Simulation summary

| formula | space group | theory | volume of the conventional unit cell (18 atoms) [Å³] |
|---|---|---|---|
| CdCa₂H₆ | I4/mmm, #139 | PET-OMAD-S (machine-learned potential) | 194.6 |